GaAlP2 (space group R3m) | MACE-MPA-0 (machine-learned potential) | cell volume (hexagonal axes) 250.0 Å³ | number of formula units Z 3 | volume per atom 20.83 Å³
CaAg2O4 (space group I4_1/a) | r2SCAN+D3(BJ) | cell volume 349.5 Å³ | number of atoms in the cell 28
Pt3SSe5 (space group P3m1) | rev-vdW-DF2 | cell volume (9 atoms) 181.0 Å³ | volume per atom 20.11 Å³
YTi2Ge2 (space group I4/mmm) | PET-OMat-S (machine-learned potential) | cell volume 193.3 Å³ | number of atoms in the cell 10
Rb5TaTl2As4 (space group Pnma) | r2SCAN+rVV10 | cell volume (48 atoms) 1634 Å³
LiMg2V3Fe2Ir4 (space group P-3m1) | r2SCAN | cell volume (Z = 1) 161.0 Å³
MgCu2SnSe3Te (space group Cm) | PBEsol | cell volume (Z = 2) 399.1 Å³
MgSc4C2S (space group P-6m2) | PET-OMat-S (machine-learned potential) | cell volume 141.1 Å³ | number of formula units Z 1
GeGa2O4 (space group Ama2) | PBEsol | cell volume 407.5 Å³ | number of atoms in the cell 28
Ca3CoNb2O9 (space group P-3m1) | CHGNet 0.3.0 (machine-learned potential) | cell volume 193.1 Å³ | number of atoms in the cell 15
TaPtSi2 (space group Pmn2_1) | PET-OMAD-S (machine-learned potential) | cell volume 115.9 Å³ | number of formula units Z 2
Y2PtCu (space group P4/mmm) | LDA | cell volume (Z = 1) 78.91 Å³
Cu4GaSn (space group P-6m2) | r2SCAN | cell volume 84.96 Å³ | number of atoms in the cell 6 | volume per atom 14.16 Å³
NaAuSi (space group Imma) | r2SCAN+rVV10 | cell volume (Z = 4) 264.4 Å³ | volume per atom 22.03 Å³
YIn7 (space group Fm-3m) | r2SCAN | cell volume (32 atoms) 822.7 Å³
MnPt6Al (space group P4/mmm) | r2SCAN | cell volume 118.7 Å³ | number of formula units Z 1